Ca0.125Sr0.875V3O7 (Pnma), random alloy / r2SCAN+U / average Sr–O nearest-neighbor distance: 2.56 angstrom / average Ca–O nearest-neighbor distance: 2.46 angstrom
Ir0.75Pd0.25F4 (Fdd2), random alloy / r²SCAN / average Pd–F nearest-neighbor distance: 1.98 angstrom / average Ir–F nearest-neighbor distance: 1.95 angstrom
CuAlTeS (I-42d), random alloy / r2SCAN+rVV10 / average Cu–Te nearest-neighbor distance: 2.57 angstrom / average Cu–S nearest-neighbor distance: 2.33 angstrom / average Al–Te nearest-neighbor distance: 2.59 angstrom / average Al–S nearest-neighbor distance: 2.30 angstrom
Nb0.5Ta1.5O5 (C2/c), random alloy / r²SCAN / average Ta–O nearest-neighbor distance: 2.00 angstrom / average Nb–O nearest-neighbor distance: 2.01 angstrom